DFT results

| Compound | Space group | Case | Functional | Maximum distance from Zn to its first-shell neighbors [Å] | Relative change in volume ΔV/V_0 [%] |
|---|---|---|---|---|---|
| Pb2CdZnSe4 | Pm | under 1 GPa | HSE06 | 2.505 | -3.902 |